Simulation summary

Crystal; Space group; Method; Remark; Result
tetragonal CuSrO2; -; PET-OMAD-S (machine-learned potential); -; "unit cell volume (4 atoms) 51.73 Å³; volume per atom 12.93 Å³"
Mg3P2; P-3m1; r2SCAN meta-GGA; -; "unit-cell volume 97.20 Å³; number of formula units Z 1; volume per atom 19.44 Å³"
NiBiO4; I41md, No. 109; r2SCAN+U; -; "unit cell volume 281.8 Å³; number of atoms in the cell 24"
Re2Mo3S7Te3; Cm, No. 8; rVV10; -; "conventional cell volume (30 atoms) 628.8 Å³; volume per atom 20.96 Å³"
Au3In; Pmmn; DFT (PBEsol); -; volume of the conventional unit cell (Z = 2) 143.1 Å³
B2Al2NP3; C2, No. 5; HISS; -; "cell volume V 209.7 Å³; number of formula units Z 2"
PtSe2; P-3m1, No. 164; B3LYP; it relaxed far from the starting structure; volume of the unit cell (3 atoms) 121.0 Å³
Nb2MgO6; P-421m, No. 113; MACE-MPA-0 (machine-learned potential); -; unit cell volume (Z = 2) 218.1 Å³
LiTaO3; R-3c; SevenNet-0+D3(BJ) (machine-learned potential); -; "conventional cell volume (hexagonal axes) 321.3 Å³; number of atoms in the cell 30; volume per atom 10.71 Å³"
AuLaO3; Pbcm, No. 57; HSE06 hybrid DFT; -; "volume of the conventional unit cell 301.4 Å³; number of atoms in the cell 20"
Mg2Cd3O5; I4/mmm; r2SCAN meta-GGA; -; "unit cell volume 238.3 Å³; number of formula units Z 2; volume per atom 11.92 Å³"
RuIn2O6; P212121, No. 19; HSE06 hybrid DFT; -; unit cell volume (Z = 4) 439.6 Å³
SnCd2Te3; R3m, No. 160; r2SCAN meta-GGA; -; "volume of the conventional unit cell (hexagonal axes) 627.8 Å³; number of atoms in the cell 18; volume per atom 34.88 Å³"
AuLuP2; P4/nmm, No. 129; DFT (PBEsol); -; "volume of the unit cell 138.9 Å³; number of formula units Z 2"
rock salt CdTe; -; DFT (PBEsol); doubtful; "cell volume 214.2 Å³; number of formula units Z 4; volume per atom 26.78 Å³"
CH4O2Se; P-1, No. 2; PBE+D3; -; "unit cell volume (Z = 2) 171.7 Å³; volume per atom 10.73 Å³"
Mg2Si2As3P; C2, No. 5; r2SCAN meta-GGA; -; "unit cell volume 362.9 Å³; number of atoms in the cell 16; volume per atom 22.68 Å³"
Sc6AlSnC2; Fm-3m; PET-OMAD-S (machine-learned potential); -; "unit-cell volume 715.9 Å³; number of formula units Z 4"
Ba2ZnGe2; C2/m; r2SCAN meta-GGA; -; unit-cell volume (Z = 4) 567.8 Å³
GaCuHf; P-6m2, No. 187; r2SCAN meta-GGA; -; unit cell volume (6 atoms) 96.30 Å³
Ca3Pd2Sn3; C2/m; r2SCAN meta-GGA; -; "unit-cell volume 399.7 Å³; number of formula units Z 2"
Ti3MnBiGd3O14; R-3m, No. 166; r2SCAN meta-GGA; -; "unit cell volume (hexagonal axes) 788.0 Å³; number of atoms in the cell 66"
PdTeSe; P3m1, No. 156; DFT (PBEsol); -; "unit cell volume (Z = 1) 63.87 Å³; volume per atom 21.29 Å³"
Cr2NbC2; R-3m, No. 166; r2SCAN meta-GGA; -; volume of the conventional unit cell (hexagonal axes, Z = 3) 169.0 Å³
Sn2GeO4; P21/c, No. 14; r2SCAN+rVV10; -; "cell volume 470.4 Å³; number of formula units Z 4"
β-NaS; -; PET-MAD-S 1.6 (machine-learned potential); -; "conventional cell volume 175.1 Å³; number of atoms in the cell 8"
GaAuTe2; I-42d, No. 122; DFT (PBEsol); -; "conventional cell volume 472.2 Å³; number of atoms in the cell 16"
AlNi15Co4; P4/mmm, No. 123; r2SCAN meta-GGA; -; "unit cell volume 214.2 Å³; number of atoms in the cell 20; volume per atom 10.71 Å³"
InYN2; Pmn21, No. 31; r2SCAN meta-GGA; -; "volume of the conventional unit cell 1214 Å³; number of formula units Z 20; volume per atom 15.17 Å³"
AlNi2Y2; Immm, No. 71; r2SCAN meta-GGA; -; "unit-cell volume (Z = 2) 186.8 Å³; volume per atom 18.68 Å³"
Ta3C; Cmcm, No. 63; DFT (PBEsol); -; volume of the unit cell (Z = 4) 226.5 Å³
alpha-MgH2; P42/mnm, No. 136; DFT (PBE); -; unit cell volume (Z = 2) 59.76 Å³